Computed values

r²SCAN+D3(BJ) run on Nb₃VS₁₀ (space group No. 6) finished: unit-cell volume = 377.4 Å³, number of atoms in the cell = 14
DFT-PBE run on SnSi₂ (space group No. 139) finished: unit-cell volume = 118.6 Å³, number of formula units Z = 2, volume per atom = 19.76 Å³